Compound  Symmetry  Functional  Result
AuBe5-type ZrNi$_{5}$  -  r2SCAN  one-dimensional r.m.s. amplitude of vibration of zirconium atoms at 298 K 0.066 Å; one-dimensional r.m.s. amplitude of vibration of nickel atoms at 298 K 0.077 Å
rubidium guanidinate (CH$_{4}$N$_{3}$Rb)  Pnma, No. 62  r2SCAN+rVV10  one-dimensional r.m.s. amplitude of vibration of rubidium atoms at 298 K 0.147 Å; one-dimensional r.m.s. amplitude of vibration of carbon atoms at 298 K 0.124 Å; one-dimensional r.m.s. amplitude of vibration of nitrogen atoms at 298 K 0.151 Å; one-dimensional r.m.s. amplitude of vibration of hydrogen atoms at 298 K 0.185 Å
LaRhGe$_{2}$  Cmcm, No. 63  r2SCAN  one-dimensional r.m.s. amplitude of vibration of lanthanum atoms at 298 K 0.083 Å; one-dimensional r.m.s. amplitude of vibration of rhodium atoms at 298 K 0.083 Å; one-dimensional r.m.s. amplitude of vibration of germanium atoms at 298 K 0.092 Å
Y(BH4)3  Fm-3c  r2SCAN  one-dimensional r.m.s. amplitude of vibration of yttrium atoms at 298 K 0.093 Å; one-dimensional r.m.s. amplitude of vibration of boron atoms at 298 K 0.132 Å; one-dimensional r.m.s. amplitude of vibration of hydrogen atoms at 298 K 0.195 Å
Ca$_{3}$Y$_{2}$Si$_{3}$O$_{12}$  Ia$\bar{3}$d, No. 230  r2SCAN  one-dimensional r.m.s. amplitude of vibration of calcium atoms at 298 K 0.085 Å; one-dimensional r.m.s. amplitude of vibration of yttrium atoms at 298 K 0.068 Å; one-dimensional r.m.s. amplitude of vibration of silicon atoms at 298 K 0.064 Å; one-dimensional r.m.s. amplitude of vibration of oxygen atoms at 298 K 0.080 Å
NaGeSbO$_{5}$  C2/c, No. 15  r2SCAN  one-dimensional r.m.s. amplitude of vibration of sodium atoms at 298 K 0.144 Å; one-dimensional r.m.s. amplitude of vibration of germanium atoms at 298 K 0.063 Å; one-dimensional r.m.s. amplitude of vibration of antimony atoms at 298 K 0.058 Å; one-dimensional r.m.s. amplitude of vibration of oxygen atoms at 298 K 0.087 Å
Sr2CrPaS6  P21/c  r2SCAN  one-dimensional r.m.s. amplitude of vibration of strontium atoms at 298 K 0.111 Å; one-dimensional r.m.s. amplitude of vibration of chromium atoms at 298 K 0.077 Å; one-dimensional r.m.s. amplitude of vibration of protactinium atoms at 298 K 0.071 Å; one-dimensional r.m.s. amplitude of vibration of sulfur atoms at 298 K 0.100 Å
PbC$_{4}$NH$_{5}$S$_{2}$  P$\bar{1}$, No. 2  r2SCAN+rVV10  one-dimensional r.m.s. amplitude of vibration of nitrogen atoms at 298 K 0.170 Å; one-dimensional r.m.s. amplitude of vibration of hydrogen atoms at 298 K 0.213 Å; one-dimensional r.m.s. amplitude of vibration of lead atoms at 298 K 0.146 Å; one-dimensional r.m.s. amplitude of vibration of carbon atoms at 298 K 0.135 Å; one-dimensional r.m.s. amplitude of vibration of sulfur atoms at 298 K 0.140 Å